First-principles data

- Ge-Te-Se glass (35 at.% Te and 30 at.% Se, balance Ge): r2SCAN+rVV10 (remark: a learned potential made the glass) vibrational entropy at 300 K 5.23 k_B per atom, ZPE 23.9 meV per atom
- aluminum niobium oxide glass (Al₀.₇₃Nb₀.₂₇O₁.₇₇): r2SCAN+rVV10 (remark: a learned potential made the glass) vibrational entropy at 300 K 1.78 k_B per atom, ZPE 85.2 meV per atom